monoclinic ordered K$_{0.5}$Na$_{1.5}$Al$_{2}$S$_{3}$ (space group C2/m) / hybrid DFT (HSE06) / computed band gap: 2.99 eV
orthorhombic Y$_{2}$ZrPd$_{3}$Al$_{3}$ (space group Amm2) / DFT (r2SCAN) / shear modulus μ: 38.3 GPa / modulus of elasticity in tension: 103 GPa / Poisson's coefficient ν: 0.35 / ρ$_{calc}$: 6.45 g/cm^3 / bulk modulus: 112 GPa / A^U: 1.4